| Crystal | Symmetry | Functional | Remark | Magnetic moment [μB per formula unit] |
|---|---|---|---|---|
| Pd4Ni2Co6Fe3 | P1 | r2SCAN | another spin order may be lower | 22.41 |
| PtFe4 | R-3m | PBE | - | 11.38 |
| Ta2Zr5La3 | P4/mmm | r2SCAN | - | 0.00 |
| Ni2Sr2Li2N3 | I4/mmm | r2SCAN | - | 0.00 |